DFT results

## beta-V2O5 (P2_1/m, monoclinic)
derived from perturbation theory for the dielectric response (r²SCAN) results
largest principal refractive index: 2.72
largest principal Born charge of V: 7.29 e